Calculated properties

[r²SCAN with HSE06 band edges] MgScGaO4 [Imma], Ga vacancy (V(Ga)): free-to-bound emission linewidth at room temperature (electron capture in charge state -2) = 0.72 eV
[DFT-HSE06] Ca2FeReO6 [P21/c]: electronic contribution to the dielectric constant = 6.88, index of refraction = 2.62, birefringence = 0.420, below-gap reflectance = 0.201, clamped-ion polarisability = 18.4 Å³ per formula unit
[DFT-PBEsol] Au3B2 [R-3c], on the lattice of Pt3B2: mean distance to the closest neighbouring atom = 1.977 angstrom, avg. NN distance at the Au site (4 neighbors) = 2.278 angstrom
[GW (G0W0@r²SCAN)] CaAu2F12 [P-4m2]: theoretical minimum vertical gap between the valence and conduction bands = 5.59 eV, quasiparticle weight at the valence band maximum = 0.74, quasiparticle renormalization factor Z at the CBM = 0.78, theoretical band gap in the presence of spin-orbit coupling = 5.50 eV, theoretical lowest direct bandgap including spin-orbit interaction = 5.59 eV
[rVV10] helvine (Be3Mn4Si3O12S): C33 = 156 GPa, C44 = 50.4 GPa, C66 = 50.4 GPa
[DFT-r2SCAN] LiLa2Al3 [R-3m]: optical dielectric constant (real part, 633 nm) = -4.1, imaginary dielectric function ε2(633 nm) = 29
[DFT-PBEsol] NaLiPd3O4 [Imm2]: polycrystalline transverse sound velocity = 2.125 km s⁻¹, Debye temperature from elastic constants = 312.7 K
[DFT-r2SCAN] MgW3N4 [Pm-3m]: total magnetic moment per atom = 0.00 μB/atom